Calculated properties

La₃MgAlTe₇ in P6₃, #173 by r²SCAN+rVV10 -> bulk over shear modulus 2.16, longitudinal sound speed 3.31 km/s, transverse sound speed 1.77 km/s, mean sound speed 1.98 km/s, Debye temperature 186 K, minimum lattice thermal conductivity 0.38 W/(m K)